Computed values

TiIrCuGa [F-43m] | MACE-MPA-0 (machine-learned potential) | volume of the unit cell: 228.9 Å³ | number of atoms in the cell: 16
V9Mo2 [C2/m, monoclinic] | r²SCAN | volume of the unit cell: 300.3 Å³ | number of atoms in the cell: 22 | volume per atom: 13.65 Å³
Pb2Cd6Se4TeS3 [Fmm2, orthorhombic] | HSE06 | volume of the unit cell: 1975 Å³ | number of formula units Z: 4
Zr3Ru5Si2 [P4/mbm] | r²SCAN | volume of the unit cell (Z = 2): 315.8 Å³